DFT results

Task: estimate the DFT (r2SCAN) result for NiAsP (No. 198).
Answer: occupation n_3p per P atom 3.5 and P 3p-band center vs. E_F (occupied states) -3.81 eV

Task: estimate the r²SCAN+U+rVV10 result for CaCo2Mn4O12 (No. 1).
Answer: occupation n_3d per Co atom 7.2, centre of gravity of the occupied Co 3d states with respect to the top of the valence band -2.15 eV, occupation n_3d per Mn atom 4.8, centre of gravity of the occupied Mn 3d states with respect to the top of the valence band -4.16 eV, occupation n_2p per O atom 4.9 and centre of gravity of the occupied O 2p states with respect to the top of the valence band -3.33 eV

Q: What does DFT (r2SCAN) give for Mn2Pd3Au2 (No. 12)?
A: The occupation n_3d per Mn atom is 5.4, the Mn 3d-band center vs. E_F (occupied states) is -3.33 eV, the occupation n_4d per Pd atom is 9.4, the Pd 4d-band center vs. E_F (occupied states) is -2.70 eV, the occupation n_5d per Au atom is 9.7 and the Au 5d-band center vs. E_F (occupied states) is -4.76 eV.

Q: What does DFT (r2SCAN) give for Eu3Ir2H12 (No. 164)?
A: The occupation n_5d per Eu atom is 1.3, the centre of gravity of the occupied Eu 5d states with respect to the top of the valence band is -5.16 eV, the occupation n_4f per Eu atom is 6.9, the centre of gravity of the occupied Eu 4f states with respect to the top of the valence band is -0.22 eV, the occupation n_5d per Ir atom is 7.9 and the centre of gravity of the occupied Ir 5d states with respect to the top of the valence band is -4.54 eV.

Task: estimate the r²SCAN+rVV10 result for C16H16N2O4S (No. 4).
Answer: occupation n_2p per N atom 2.8, centre of gravity of the occupied N 2p states with respect to the top of the valence band -6.41 eV, occupation n_3p per S atom 2.7 and centre of gravity of the occupied S 3p states with respect to the top of the valence band -4.70 eV

Q: What does DFT (r2SCAN) give for La2PtZn (No. 38)?
A: The occupation n_3d per Zn atom is 9.9 and the Zn 3d-band center vs. E_F (occupied states) is -7.44 eV.

Q: What does DFT (r2SCAN) give for V6FeCo (Pm-3)?
A: The occupation n_3d per V atom is 4.0, the V 3d-band center vs. E_F (occupied states) is -1.79 eV, the occupation n_3d per Fe atom is 6.8, the Fe 3d-band center vs. E_F (occupied states) is -2.23 eV, the occupation n_3d per Co atom is 7.8 and the Co 3d-band center vs. E_F (occupied states) is -2.23 eV.

Task: estimate the DFT (r2SCAN) result for Dy2Hf2Mo7O28 (C2/c).
Answer: occupation n_5d per Dy atom 1.1, centre of gravity of the occupied Dy 5d states with respect to the top of the valence band -3.17 eV, occupation n_5d per Hf atom 1.6, centre of gravity of the occupied Hf 5d states with respect to the top of the valence band -3.53 eV, occupation n_4d per Mo atom 3.4 and centre of gravity of the occupied Mo 4d states with respect to the top of the valence band -3.94 eV